Computed values

At the r2SCAN level, Na5CoO2S in P4/mmm shows a cohesive energy per atom of 3.34 eV per atom and a mass density of 2.39 g/cc.

At the r²SCAN+rVV10 level, CeYSe3 in Cmcm shows a cohesive energy per atom of 5.57 eV per atom and a mass density of 5.74 g/cc.

According to r²SCAN+rVV10, Cs2CoMnSe4 in C2/c has a cohesive energy per atom of 3.55 eV per atom and a mass density of 4.76 g/cc.

According to r2SCAN, Ti4Nb2HgB10O2 in P-6m2 has a cohesive energy per atom of 6.46 eV per atom and a Fermi-level density of states of 0.189 per eV per atom.

According to r²SCAN+rVV10, Na2UNp2Se6 in C2/m has a cohesive energy per atom of 4.78 eV per atom, a mass density of 6.54 g/cc and a heat of formation with spin-orbit effects included of -1.631 eV per atom.

At the r²SCAN+rVV10 level, Ba8RhAu2 in C2/m shows a cohesive energy per atom of 3.17 eV per atom and a mass density of 4.88 g/cc.

At the r²SCAN+rVV10 level, NpTeCl in Pmmn shows a cohesive energy per atom of 4.69 eV per atom, a mass density of 6.26 g/cc and a heat of formation with spin-orbit effects included of -1.700 eV per atom.

At the r2SCAN level, Ba2Sr3Ca9 in Immm shows a cohesive energy per atom of 1.91 eV per atom and a mass density of 2.10 g/cc.